Simulation summary

$\mathrm{P_{Sc}}$ in amorphous Sc$_2$O$_3$ (site-averaged) was studied in hybrid DFT (HSE06) (remark: this method failed its lab check; a learned potential made the glass), where its transition level ε(+1/+2) measured from the VBM equals 4.67 eV, its transition level ε(+1/+2) measured down from the CBM equals 0.81 eV, its transition level ε(0/+1) measured from the VBM equals 2.62 eV, its transition level ε(0/+1) measured down from the CBM equals 2.86 eV, its transition level ε(−1/0) measured from the VBM equals 4.88 eV and its transition level ε(−1/0) measured down from the CBM equals 0.61 eV.
Within hybrid DFT (HSE06), O vacancy in CdCON2H4Cl2 [P-1] (remark: further charges may be stable) is found to have a transition level ε(0/+2) measured from the VBM of 1.47 eV and a transition level ε(0/+2) measured down from the CBM of 3.78 eV.
Na on Hf's site in amorphous HfO2 (mean over sites) was studied in DFT (r2SCAN) (remark: the same calculation in HSE06 failed its lab check; a learned potential made the glass), where its transition level ε(−2/−1) measured from the VBM equals 1.18 eV, its transition level ε(−3/−2) measured from the VBM equals 0.65 eV and its transition level ε(−3/−1) measured from the VBM equals 0.91 eV.
$\mathrm{N_{Se}}$ in ScInSe$_2$ [R3m] (crystallographic site 3a located at 0, 0, 0.6) was studied in hybrid DFT (HSE06), where its transition level ε(−1/0) measured from the VBM equals 0.00 eV and its transition level ε(−1/0) measured down from the CBM equals 0.40 eV.
$\mathrm{Mg_{Ga}}$ in CdGa$_4$As$_4$S [R3m] (crystallographic site 3a located at 0, 0, 0.6) was studied in r2SCAN with HSE06 band edges, where its transition level ε(−1/0) measured from the VBM equals 0.04 eV and its transition level ε(−1/0) measured down from the CBM equals 1.20 eV.
Within r2SCAN+rVV10 with HSE06 band edges, $\mathrm{As_{Se}}$ in Rb$_4$Th$_2$(P$_2$Se$_6$)$_3$ [P$\bar{1}$] (lattice site 2i, frac. coords [0.11, 0.27, 0.83]) is found to have a transition level ε(0/+1) measured from the VBM of 0.83 eV, a transition level ε(0/+1) measured down from the CBM of 1.51 eV, a transition level ε(−1/0) measured from the VBM of 1.02 eV and a transition level ε(−1/0) measured down from the CBM of 1.32 eV.
Within r2SCAN with HSE06 band edges, In on Cd's site in Hg2CdZnS4 [I-42m] is found to have a transition level ε(0/+1) measured from the VBM of 1.36 eV and a transition level ε(0/+1) measured down from the CBM of 0.01 eV.